Calculated properties

Mn3Br7Cl (P3m1) | r2SCAN+U+rVV10 | layer step in vacuum level: 0.04 eV | layer net moment: 13 μB per formula unit | layer thickness between outermost nuclei: 3.11 Å | layer strain when freed: 0.0 % | layer spacing in the crystal: 6.10 Å | shortest contact between layers: 3.72 Å
cubic perovskite RbGeI3 | r2SCAN+rVV10 | electrons per atom (filled shells, Rb 4p): 6.0 | band centre from the valence band top (filled shells, Rb 4p): -11.77 eV | electrons per atom (filled shells, Ge 4s): 1.9 | band centre from the valence band top (filled shells, Ge 4s): -7.75 eV | electrons per atom (filled shells, Ge 4p): 2.0 | electrons per atom (filled shells, I 5p): 5.3
Cs2Li2SrF7 (C2/m) | DFT-r2SCAN | magnetisation: 0.063 T | spin polarisation at Fermi level: -100 %
AuSbSe (Cm) | r2SCAN+rVV10 | elastic constant (C46): -17.0 GPa
IrSbP (P21/c), electrons | r2SCAN + spin-orbit coupling (remark: The undoped crystal's own electrons and holes change the coefficient by 10 μV/K or more up to 10¹⁸ per cm³ at 900 K, and the second set's often at heavier doping and lower temperature too. Those values hang on the gap, and on giving electrons and holes the same relaxation time. r2SCAN usually makes a gap too narrow. HSE06 gives these bands a gap of 1.39 eV) | Seebeck coefficient at 900 K (doping 1e+18 per cm³): -291 μV/K | Seebeck coefficient at 900 K (doping 1e+19 per cm³): -573 μV/K | Seebeck coefficient at 900 K (doping 1e+20 per cm³): -386 μV/K | Seebeck coefficient at 900 K (doping 1e+21 per cm³): -198 μV/K
MgLa2 (Cmcm), (001) surface, 5.7 Å film | MACE-MPA-0 (machine-learned potential) (remark: doubtful: the cells may differ in a second way, such as a distortion that only some of them made, so their differences needn't come from the stated change) | surface energy: 0.6 J/m2
AgGeBO4 (I-4), holes | HSE06 + spin-orbit coupling | Seebeck coefficient at 600 K (doping 1e+18 per cm³): 828 μV/K | Seebeck coefficient at 600 K (doping 1e+19 per cm³): 629 μV/K | Seebeck coefficient at 600 K (doping 1e+20 per cm³): 431 μV/K | Seebeck coefficient at 600 K (doping 1e+21 per cm³): 233 μV/K
tetragonal SrAg10Al2 (P4/nmm) | DFT-r2SCAN | shear modulus: 27 GPa | Young's modulus: 75 GPa
rhombohedral ZnAl10O16 (R3m), Zn antisite on the Al site, crystallographic site 3a located at 0, 0, 0.62 | r2SCAN with HSE06 band edges (remark: further charges may be stable) | emission width at 300 K (electron capture at charge 0): 0.80 eV
orthorhombic MgIn8Ga2 (Cmmm) | DFT-r2SCAN | energy of formation: 0.0 eV/atom
monoclinic CoScF5 (C2/c) | r2SCAN+U | electron density of states mass: 30 m_e | effective density of conduction states at 300 K: 4e+21 per cm³ | distance to the next conduction band of its spin: 0.32 eV | hole density of states mass: 26 m_e | effective density of valence states at 300 K: 3.3e+21 per cm³ | distance to the next valence band of its spin: 0.05 eV
tetragonal SrTiN2 (P4/nmm), hole-type charge carriers | r2SCAN + spin-orbit coupling (remark: The undoped crystal's own electrons and holes change the coefficient by 10 μV/K or more up to 10¹⁸ per cm³ at 900 K, and the second set's often at heavier doping and lower temperature too. Those values hang on the gap, and on giving electrons and holes the same relaxation time. r2SCAN usually makes a gap too narrow. HSE06 gives these bands a gap of 1.94 eV) | Seebeck coefficient at 900 K (doping 1e+18 per cm³): 726 μV/K | Seebeck coefficient at 900 K (doping 1e+19 per cm³): 572 μV/K | Seebeck coefficient at 900 K (doping 1e+20 per cm³): 376 μV/K | Seebeck coefficient at 900 K (doping 1e+21 per cm³): 187 μV/K
rhombohedral Ba2MgB6O12 (R-3) | DFT-r2SCAN | vibrational free energy (50 K): 108 meV/atom | vibrational free energy (100 K): 107 meV/atom | vibrational free energy (200 K): 99 meV/atom | vibrational free energy (298 K): 85 meV/atom | vibrational free energy (600 K): 15 meV/atom | vibrational free energy (1000 K): -127 meV/atom
cubic Hf4N (Pm-3m) | DFT-r2SCAN | electrons per atom (filled shells, Hf 5d): 2.9 | band centre from the Fermi level (filled shells, Hf 5d): -1.66 eV | electrons per atom (filled shells, N 2p): 4.1 | band centre from the Fermi level (filled shells, N 2p): -4.86 eV
trigonal PrPdI (P-3m1) | r2SCAN+rVV10 | hole mass (in the ab plane): 1.6 m_e | hole mass (along c): 0.79 m_e
triclinic C13H9BrN2 (P-1) | r2SCAN+rVV10 | energy of formation: 0.1 eV/atom
cubic Rh2TiGa (Fm-3m) | DFT-r2SCAN | colour CIELAB (L*): 74 | colour CIELAB (a*): 4 | colour CIELAB (b*): 0.00 | colour CIELAB (C*): 4
CsZr2(AsO4)3 (R-3c) | DFT-r2SCAN | volume: 16 Å³/atom
trigonal BaIr2O6 (P-31m) | DFT-HSE06 | calculated least direct gap: 1.38 eV
orthorhombic ordered Sn0.25Ge0.75O2 (Immm) | DFT-PBEsol | volume: 10 Å³/atom
non-crystalline Si31As24Se45 | r2SCAN+rVV10 (remark: a learned potential made the glass) | mean Born charge (As): -0.11 e | mean Born charge (Se): -1.27 e | mean Born charge (Si): 1.93 e
orthorhombic EuCa2Sn4 (Immm) | DFT-HSE06 | net moment: 1.0 μB/atom
orthorhombic Ca7Bi3N2 (Cmmm) | r2SCAN+rVV10 | states at Fermi level with spin-orbit coupling: 0.29 per eV per atom
tetragonal Sr2Pt3Ga4Ge (P-4m2) | DFT-r2SCAN | width of hyperbolic range: 0.00 eV | mean interband ε2 from 800 to 2500 nm: 36